DFT results

r2SCAN predicts that Cs3NiO3 (space group P21/m) has a net spin moment of 0.00 μB per atom.